DFT results

cristobalite-type boron arsenate in #82, pressurized to 2.5 GPa / LDA (remark: doubtful) / hole effective mass (harmonic mean over directions) 2.257 m₀
antifluorite disodium oxide / PBEsol (remark: doubtful) / hole effective mass (harmonic mean over directions) 4.809 m₀
GaBPSb in P3m1 / RPBE / hole effective mass (harmonic mean over directions) 0.212 m₀
Mg<sub>4</sub>Te<sub>3</sub>Se in #8 / vdW-DF-C09 / hole effective mass (harmonic mean over directions) 0.516 m₀
γ-copper iodide in #216 / GLLB-SC / hole effective mass (harmonic mean over directions) 0.402 m₀ [experiment: hole mass 1.4 m_e (from emission band temperature shift, exciton-electron collision emission)]
Y<sub>3</sub>LuPt<sub>4</sub>Sb<sub>4</sub> (yttrium lutetium platinum antimonide) in #215 / LDA / hole effective mass (harmonic mean over directions) 0.108 m₀ / ΔE<sub>mix</sub> vs. F-43m YPtSb and F-43m LuPtSb 0.663 meV/atom
HfZr2SiO8 in Pmm2 / mBJ / hole effective mass (harmonic mean over directions) 1.593 m₀
ZnSiN2 in R3m, at 5 GPa / PBE+D3(BJ) / hole effective mass (harmonic mean over directions) 0.622 m₀
B1 strontium sulphide, (001) in-plane biaxial strain of +1.5%, no out-of-plane cell relaxation / PBE+D3(BJ) / hole effective mass (harmonic mean over directions) 0.543 m₀ / elastic strain energy 4.395 meV/atom / half-trace of the in-plane stress tensor (compression negative) 1.915 GPa
CdCl2 in R-3m, sheet, 3 layers / r2SCAN+D3(BJ) (remark: doubtful) / hole effective mass (harmonic mean over directions) 4.504 m₀
lead metatantalate in #162 / LDA / hole effective mass (harmonic mean over directions) 0.660 m₀ / modulus of rigidity (Hill average) 48.96 GPa / aggregate Young's modulus Y (VRH) 128.4 GPa / c<sub>11</sub> 261.7 GPa / c<sub>12</sub> 138.6 GPa
potassium lanthanum sulfide in #166 / rVV10 / hole effective mass (harmonic mean over directions) 0.768 m₀
Cs<sub>3</sub>NbO<sub>8</sub> (cesium niobium oxide) in #121 / revTPSS (remark: doubtful) / hole effective mass (harmonic mean over directions) 4.953 m₀
NaInTe2 in I4/mcm, at 1 GPa / PBEsol+D3(BJ) / hole effective mass (harmonic mean over directions) 0.462 m₀
InAlP2 in Pmc21 / PBEsol / hole effective mass (harmonic mean over directions) 0.315 m₀
MgZnSe2 in P3m1 / PW91 / hole effective mass (harmonic mean over directions) 0.341 m₀
14H-SiC in P3m1, -1.6% uniaxial strain along [1-100] / GFN1-xTB (tight binding) / hole effective mass (harmonic mean over directions) 1.098 m₀ [experiment: unstrained SiC (phase not stated): hole mass 1 m_e (mean value)]
Sn<sub>3</sub>SiO<sub>8</sub> in #71 / PBEsol / hole effective mass (harmonic mean over directions) 1.371 m₀ / modulus of rigidity (Hill average) 90.23 GPa / aggregate Young's modulus Y (VRH) 236.0 GPa / frequency of the highest optical mode at Γ in the computed cell 797.2 cm-1 / ΔE<sub>mix</sub> vs. P42/mnm SnO<sub>2</sub> and P42/mnm SiO<sub>2</sub> 85.95 meV/atom / Poisson's ratio (Hill) 0.308
SnMgGe<sub>2</sub>N<sub>4</sub> in #8, -1.2% (001) biaxial strain / PBE / hole effective mass (harmonic mean over directions) 0.780 m₀
Cd<sub>3</sub>HgS<sub>2</sub>Se<sub>2</sub> in #25, -0.75% (100) biaxial strain / PBEsol / hole effective mass (harmonic mean over directions) 0.121 m₀ / elastic strain energy 0.872 meV/atom / half-trace of the in-plane stress tensor (compression negative) -0.619 GPa
sodium azide in #166, pressurized to 10 GPa / mBJ / hole effective mass (harmonic mean over directions) 2.005 m₀
ScGaAlN<sub>3</sub> (scandium gallium aluminum nitride) in #156 / r2SCAN / hole effective mass (harmonic mean over directions) 0.700 m₀ / modulus of rigidity (Hill average) 149.3 GPa / aggregate Young's modulus Y (VRH) 370.5 GPa / c<sub>11</sub> 483.2 GPa / c<sub>12</sub> 135.2 GPa
InAlN<sub>2</sub> (indium aluminum nitride) in #160, -1.6% (0001) biaxial strain / PBEsol / hole effective mass (harmonic mean over directions) 0.337 m₀ / elastic strain energy 7.300 meV/atom / half-trace of the in-plane stress tensor (compression negative) -5.641 GPa
BeTe in F-43m, -1% uniaxial strain along [111] / PBEsol / hole effective mass (harmonic mean over directions) 0.276 m₀ / modulus of rigidity (Hill average) 41.67 GPa / aggregate Young's modulus Y (VRH) 102.3 GPa / elastic strain energy 0.923 meV/atom / σ<sub>uniaxial</sub> (tensile > 0) -1.203 GPa